| Compound | Symmetry | Method | Result |
|---|---|---|---|
| rhombohedral Cs2PF6I | R-3m | r2SCAN | formation energy from the elements -2.78 eV/atom |
| triclinic Ta2LaSrO3N3 | P1 | r²SCAN+SOC | thermopower S (undoped, best-conducting direction, 900 K) -372 μV/K; Seebeck coefficient α without doping (second most conductive axis, T = 900 K) -868 μV/K; Seebeck coefficient α without doping (third most conductive axis, T = 900 K) 640 μV/K |